| Compound | Symmetry | Functional | Result |
|---|---|---|---|
| Sr4Al6O13 | I-43m | r2SCAN+rVV10 | unit cell volume 738.8 Å³; number of formula units Z 2 |
| A15 Ta3Au | Pm-3n | PET-OMAD-S (machine-learned potential) | unit cell volume 138.7 Å³; number of formula units Z 2 |
| fluorite-type AuIn2 | - | GGA-PBEsol | unit cell volume (Z = 4) 280.3 Å³; volume per atom 23.36 Å³ |
| NaLiUSe3 | C2/m | r²SCAN | unit cell volume 594.5 Å³; number of formula units Z 4 |
| CdHg3Se4 | Pm-3m | vdW-DF-cx | unit-cell volume (8 atoms) 188.4 Å³; volume per atom 23.55 Å³ |
| YZn2SbO6 | R3 | r²SCAN | volume of the unit cell (hexagonal axes) 349.2 Å³; number of formula units Z 3 |
| CoPt | P6_3/mmc | r²SCAN | unit cell volume 321.8 Å³; number of formula units Z 12 |
| TaNbCP | P-6m2 | PET-OMat-S (machine-learned potential) | unit cell volume (4 atoms) 66.27 Å³ |
| Ca4GaP | P4/mmm | PET-MAD-S 1.6 (machine-learned potential) | volume of the unit cell 177.7 Å³; number of formula units Z 1 |
| TaW | Pm-3m | GGA-PBEsol | cell volume V (Z = 1) 33.07 Å³ |
| barium carbide (BaC2) | P6/mmm | PW91 | cell volume V 37.98 Å³; number of atoms in the cell 3; volume per atom 12.66 Å³ |
| BeICl | Pna2_1 | r2SCAN+rVV10 | unit cell volume 322.2 Å³; number of formula units Z 4 |
| ZrVCSi | R3m | r²SCAN | unit cell volume (hexagonal axes) 166.9 Å³; number of atoms in the cell 12 |
| TiMo2Ga2B4 | Immm | r²SCAN | cell volume 189.9 Å³; number of formula units Z 2 |
| Sr2FeSnO6 | I4/m | r2SCAN+U | cell volume 248.6 Å³; number of formula units Z 2 |
| TaRhTe4 | Pmn2_1 | r2SCAN+rVV10 | volume of the conventional unit cell (24 atoms) 637.9 Å³; volume per atom 26.58 Å³ |